DFT results

Q: What does Boltzmann equation in the hybrid HSE06 give for zinc beryllium oxide (Zn2BeO3) [Imm2, No. 44]?
A: The coherence fraction κ_C/κ_L at 300 K (HSE06, BTE) is 1.48 %, the highest-to-lowest directional ratio of lattice thermal conductivity κ_l at 300 K obtained by solving the BTE with HSE06 is 1.15, the lowest directional lattice thermal conductivity at 300 K from the Boltzmann transport equation with HSE06 is 20.31 W/mK, the HSE06 mean relative line width of the phonon modes at 300 K from the Peierls-Boltzmann equation is 1.18 %, the orientationally averaged κ_ph at T = 300 K from the BTE with HSE06 force constants is 22.26 W/mK and the directionally averaged HSE06 κ_L at 300 K with 20 nm grains is 6.8 W/mK.